- AlLa3S6 (Cmc21, orthorhombic): DFT (r2SCAN) (remark: signs depend on the cell's orientation) d33 coefficient for second-harmonic generation -6.01 pm/V, d31 coefficient for second-harmonic generation 3.97 pm/V, d32 coefficient for second-harmonic generation 2.98 pm/V
- Zn3Pt4Mn (Pmmm, orthorhombic): DFT (PBEsol) electronic DOS in a window of about ±0.2 eV centered on the Fermi energy 0.280 states/eV per atom, spin polarization near the Fermi level -5.71 %, maximum spin magnetic moment on a single atom 3.839 μB